- monoclinic HLiO$_{3}$PTl (C2): r²SCAN+rVV10 Cv (T = 50 K) 36.4 J/(mol K), Cv (T = 100 K) 60.2 J/(mol K), Cv (T = 200 K) 91.0 J/(mol K), Cv (T = 298 K) 111.3 J/(mol K), Cv (T = 600 K) 144.9 J/(mol K), Cv (T = 1000 K) 160.3 J/(mol K)